crystal & symmetry & case & method & remark & result \\
\hline
LaO$_{9}$Ta$_{3}$ & P2$_{1}$/m & electrons in the conduction band & HSE06 + spin-orbit coupling & - & Seebeck coefficient S at room temperature and doping concentration 1e+18 cm⁻³ -504 uV/K; Seebeck coefficient S at room temperature and doping concentration 1e+19 cm⁻³ -310 uV/K; Seebeck coefficient S at room temperature and doping concentration 1e+20 cm⁻³ -152 uV/K; Seebeck coefficient S at room temperature and doping concentration 1e+21 cm⁻³ -50 uV/K \\
β-InSe & - & electrons in the conduction band & HSE06 + spin-orbit coupling & - & Seebeck coefficient S at room temperature and doping concentration 1e+18 cm⁻³ -234 uV/K; Seebeck coefficient S at room temperature and doping concentration 1e+19 cm⁻³ -82 uV/K \\
YN & P63/mmc & electrons & HSE06 + spin-orbit coupling & - & Seebeck coefficient S at room temperature and doping concentration 1e+18 cm⁻³ -439 uV/K; Seebeck coefficient S at room temperature and doping concentration 1e+19 cm⁻³ -246 uV/K; Seebeck coefficient S at room temperature and doping concentration 1e+20 cm⁻³ -88 uV/K; Seebeck coefficient S at room temperature and doping concentration 1e+21 cm⁻³ -21 uV/K \\
alpha-AlF3 & R-3c & electrons & r2SCAN + spin-orbit coupling & - & Seebeck coefficient S at room temperature and doping concentration 1e+18 cm⁻³ -416 uV/K; Seebeck coefficient S at room temperature and doping concentration 1e+19 cm⁻³ -224 uV/K; Seebeck coefficient S at room temperature and doping concentration 1e+20 cm⁻³ -74 uV/K \\
Ca$_{2}$O$_{7}$V$_{2}$ & C2/m & electrons in the conduction band & r2SCAN + spin-orbit coupling & - & Seebeck coefficient S at room temperature and doping concentration 1e+18 cm⁻³ -709 uV/K; Seebeck coefficient S at room temperature and doping concentration 1e+19 cm⁻³ -510 uV/K; Seebeck coefficient S at room temperature and doping concentration 1e+20 cm⁻³ -315 uV/K; Seebeck coefficient S at room temperature and doping concentration 1e+21 cm⁻³ -143 uV/K \\
AsLaTe & Pnma & electrons in the conduction band & HSE06 + spin-orbit coupling & - & Seebeck coefficient S at room temperature and doping concentration 1e+18 cm⁻³ -351 uV/K; Seebeck coefficient S at room temperature and doping concentration 1e+19 cm⁻³ -169 uV/K; Seebeck coefficient S at room temperature and doping concentration 1e+20 cm⁻³ -67 uV/K; Seebeck coefficient S at room temperature and doping concentration 1e+21 cm⁻³ -31 uV/K \\
Na2Mg(CO3)2 & R-3 & electrons & r2SCAN + spin-orbit coupling & - & Seebeck coefficient S at room temperature and doping concentration 1e+18 cm⁻³ -523 uV/K; Seebeck coefficient S at room temperature and doping concentration 1e+19 cm⁻³ -326 uV/K; Seebeck coefficient S at room temperature and doping concentration 1e+20 cm⁻³ -146 uV/K; Seebeck coefficient S at room temperature and doping concentration 1e+21 cm⁻³ -41 uV/K \\
C10H8AgClN2 & C2/c & electrons & HSE06 + spin-orbit coupling & The electrons are so heavy that they may hop rather than move in bands, which the calculation assumes & Seebeck coefficient S at room temperature and doping concentration 1e+18 cm⁻³ -745 uV/K; Seebeck coefficient S at room temperature and doping concentration 1e+19 cm⁻³ -547 uV/K; Seebeck coefficient S at room temperature and doping concentration 1e+20 cm⁻³ -349 uV/K; Seebeck coefficient S at room temperature and doping concentration 1e+21 cm⁻³ -154 uV/K \\
ordered ZnTe$_{0.25}$Se$_{0.75}$ & P-43m & valence-band holes & r2SCAN + spin-orbit coupling & - & Seebeck coefficient S at room temperature and doping concentration 1e+18 cm⁻³ 484 uV/K; Seebeck coefficient S at room temperature and doping concentration 1e+19 cm⁻³ 289 uV/K; Seebeck coefficient S at room temperature and doping concentration 1e+20 cm⁻³ 120 uV/K; Seebeck coefficient S at room temperature and doping concentration 1e+21 cm⁻³ 39 uV/K \\
AlBiPd$_{2}$Zr$_{2}$ & I-42d & electrons in the conduction band & r2SCAN + spin-orbit coupling & The undoped crystal's own electrons and holes change the coefficient by 10 μV/K or more up to 10¹⁸ per cm³ at 600 K and up to 10¹⁹ at 900 K, and the second set's often at heavier doping and lower temperature too. Those values hang on the gap, and on giving electrons and holes the same relaxation time. HSE06 gives these bands a gap of 0.68 eV & Seebeck coefficient S at room temperature and doping concentration 1e+18 cm⁻³ -509 uV/K; Seebeck coefficient S at room temperature and doping concentration 1e+19 cm⁻³ -317 uV/K; Seebeck coefficient S at room temperature and doping concentration 1e+20 cm⁻³ -164 uV/K; Seebeck coefficient S at room temperature and doping concentration 1e+21 cm⁻³ -47 uV/K \\
Mg$_{2}$O$_{6}$SnZr & R3 & valence-band holes & r2SCAN + spin-orbit coupling & The holes are so heavy that they may hop rather than move in bands, which the calculation assumes & Seebeck coefficient S at room temperature and doping concentration 1e+18 cm⁻³ 825 uV/K; Seebeck coefficient S at room temperature and doping concentration 1e+19 cm⁻³ 626 uV/K; Seebeck coefficient S at room temperature and doping concentration 1e+20 cm⁻³ 428 uV/K; Seebeck coefficient S at room temperature and doping concentration 1e+21 cm⁻³ 234 uV/K \\
NaBaBO3 & C2/m & electrons & r2SCAN + spin-orbit coupling & - & Seebeck coefficient S at room temperature and doping concentration 1e+18 cm⁻³ -430 uV/K; Seebeck coefficient S at room temperature and doping concentration 1e+19 cm⁻³ -238 uV/K; Seebeck coefficient S at room temperature and doping concentration 1e+20 cm⁻³ -83 uV/K; Seebeck coefficient S at room temperature and doping concentration 1e+21 cm⁻³ -19 uV/K \\
TlHoS2 & R-3m & holes & r2SCAN + spin-orbit coupling & - & Seebeck coefficient S at room temperature and doping concentration 1e+18 cm⁻³ 376 uV/K; Seebeck coefficient S at room temperature and doping concentration 1e+19 cm⁻³ 188 uV/K; Seebeck coefficient S at room temperature and doping concentration 1e+20 cm⁻³ 58 uV/K \\
orthorhombic Ca2Si & Pnma & holes & r2SCAN + spin-orbit coupling & The undoped crystal's own electrons and holes change the coefficient by 10 μV/K or more up to 10¹⁸ per cm³ at 600 K and up to 10¹⁹ at 900 K, and the second set's often at heavier doping and lower temperature too. Those values, of which some even have their sign reversed, hang on the gap, and on giving electrons and holes the same relaxation time. r2SCAN usually makes a gap too narrow. HSE06 gives these bands a gap of 0.71 eV & Seebeck coefficient S at room temperature and doping concentration 1e+18 cm⁻³ 470 uV/K; Seebeck coefficient S at room temperature and doping concentration 1e+19 cm⁻³ 276 uV/K; Seebeck coefficient S at room temperature and doping concentration 1e+20 cm⁻³ 108 uV/K; Seebeck coefficient S at room temperature and doping concentration 1e+21 cm⁻³ 22 uV/K \\
Al3O3N & Pnma & holes & r2SCAN + spin-orbit coupling & - & Seebeck coefficient S at room temperature and doping concentration 1e+18 cm⁻³ 628 uV/K; Seebeck coefficient S at room temperature and doping concentration 1e+19 cm⁻³ 430 uV/K; Seebeck coefficient S at room temperature and doping concentration 1e+20 cm⁻³ 238 uV/K; Seebeck coefficient S at room temperature and doping concentration 1e+21 cm⁻³ 85 uV/K \\
SrHfO3 & P4/mbm & electrons & HSE06 + spin-orbit coupling & - & Seebeck coefficient S at room temperature and doping concentration 1e+18 cm⁻³ -425 uV/K; Seebeck coefficient S at room temperature and doping concentration 1e+19 cm⁻³ -236 uV/K; Seebeck coefficient S at room temperature and doping concentration 1e+20 cm⁻³ -102 uV/K; Seebeck coefficient S at room temperature and doping concentration 1e+21 cm⁻³ -32 uV/K \\